CaThIBr5 (space group P1) by r2SCAN+D4 => unit cell volume 302.7 Å³, number of atoms in the cell 8
ZnInAlSe3S (space group P1) by PBEsol => unit cell volume 171.0 Å³, number of atoms in the cell 7, volume per atom 24.43 Å³
LiPb3SiS4Br3 (space group P63) by HSE06 => unit cell volume (Z = 2) 638.2 Å³
Rb3YSc2Te6 (space group C2/m) by r2SCAN+rVV10 => unit cell volume (Z = 2) 832.6 Å³
2H-ZnSe by PET-OMat-S (machine-learned potential) => unit cell volume (4 atoms) 94.59 Å³
Y2ZnSi (space group Amm2) by r2SCAN+SOC => unit cell volume (8 atoms) 183.4 Å³
K2TiS3 (space group C2/c) by r2SCAN+rVV10 => unit cell volume (24 atoms) 622.8 Å³
K2PdC2 (space group P-3m1) by r2SCAN => unit cell volume (5 atoms) 118.8 Å³, volume per atom 23.76 Å³
CdZnSeS (space group I212121) by PET-OMat-S (machine-learned potential) => unit cell volume 396.2 Å³, number of formula units Z 4
ZnTe (space group Cmcm) by MACE-MPA-0 (machine-learned potential) => unit cell volume (8 atoms) 193.4 Å³
CsNaBi2O4 (space group C2) by HSEsol => unit cell volume (16 atoms) 327.5 Å³
Mn3SiC (space group R-3m) by r2SCAN => unit cell volume (hexagonal axes) 181.2 Å³, number of atoms in the cell 15
Li3Pt2 (space group R-3m) by r2SCAN => unit cell volume (hexagonal axes, Z = 3) 216.6 Å³
CaNi2Al8 (space group Pbam) by r2SCAN => unit cell volume (44 atoms) 709.3 Å³, volume per atom 16.12 Å³
Cu3PdN (space group Pm-3m) by PBE => unit cell volume (5 atoms) 58.82 Å³
GaAlP2 (space group P-4m2) by TM => unit cell volume 80.92 Å³, number of formula units Z 1
PtRuPd2Ni2Si3 (space group Amm2) by MACE-MPA-0 (machine-learned potential) => unit cell volume (18 atoms) 237.0 Å³
AlIn3N4 (space group P-43m) by PBE+D2 => unit cell volume 113.9 Å³, number of formula units Z 1, volume per atom 14.24 Å³
Cu3O (space group P-31m) by r2SCAN+D4 => unit cell volume 84.64 Å³, number of formula units Z 2, volume per atom 10.58 Å³
MgFeCr4O8 (space group Cm) by r2SCAN+U => unit cell volume (28 atoms) 293.4 Å³, volume per atom 10.48 Å³
Heusler Fe2VSn by HSEsol => unit cell volume 219.5 Å³, number of formula units Z 4
Ca2Ta2O7 (space group Fd-3m) by PBEsol => unit cell volume 1128 Å³, number of atoms in the cell 88
KIrS2 (space group P-3m1) by TM => unit cell volume 80.26 Å³, number of formula units Z 1
UPd2Sn (space group I4/mmm) by r2SCAN => unit cell volume (8 atoms) 160.7 Å³
Nb5W3 (space group Cmmm) by PBEsol => unit cell volume (16 atoms) 266.7 Å³
HfTaSi2O8 (space group C2/m) by r2SCAN+D3(BJ) => unit cell volume 292.4 Å³, number of atoms in the cell 24
Ac3N2 (space group R-3m) by r2SCAN => unit cell volume (hexagonal axes, Z = 3) 394.3 Å³
Ba4Mn3O10 (space group Cmce) by r2SCAN => unit cell volume (68 atoms) 950.0 Å³
KPt2P2 (space group C2/m) by r2SCAN => unit cell volume (10 atoms) 220.1 Å³
K4U3ZrS8 (space group R-3m) by r2SCAN+rVV10 => unit cell volume (hexagonal axes) 1219 Å³, number of formula units Z 3
wurtzite GaSb (space group P63mc) by PBE => unit cell volume 119.7 Å³, number of atoms in the cell 4, volume per atom 29.92 Å³
MoGaO4 (space group Cmmm) by r2SCAN => unit cell volume (Z = 2) 125.1 Å³, volume per atom 10.42 Å³